Formula & Symmetry & Theory & Result \\
\hline
LiBeAl$_2$ & #63 & r²SCAN & unit cell volume (Z = 4) 240.0 Å³; volume per atom 15.00 Å³ \\
ordered Ga$_{0.8}$Al$_{0.2}$ & #123 & r²SCAN & unit cell volume 95.60 Å³; number of atoms in the cell 5 \\
Ca$_3$O$_2$Se & #139 & vdW-DF-cx & unit cell volume (12 atoms) 220.2 Å³ \\
Rb$_2$Au$_3$ & #166 & r²SCAN & unit cell volume (hexagonal axes, 15 atoms) 443.6 Å³; volume per atom 29.57 Å³ \\
In2Te3 & I41md & r²SCAN & unit cell volume 846.9 Å³; number of formula units Z 4; volume per atom 42.35 Å³ \\
KAs4O6Cl & P6/mmm & GGA-PBEsol & unit cell volume (12 atoms) 213.9 Å³; volume per atom 17.82 Å³ \\
half-Heusler ScAuSn & - & r²SCAN & unit cell volume (Z = 4) 270.4 Å³ \\
Zr$_2$CN & #156 & N12 & unit cell volume (12 atoms) 145.5 Å³; volume per atom 12.12 Å³ \\
SnSi2Ge2 & Cm & HSE & unit cell volume (20 atoms) 475.8 Å³ \\
La2Au2Zn3 & C2/m & r²SCAN & unit cell volume (Z = 2) 305.9 Å³; volume per atom 21.85 Å³ \\
InGaNAs & #160 & GGA-PBE & unit cell volume (hexagonal axes) 235.8 Å³; number of formula units Z 3 \\
NaCaLaCl$_6$ & #143 & HISS & unit cell volume 212.8 Å³; number of atoms in the cell 9 \\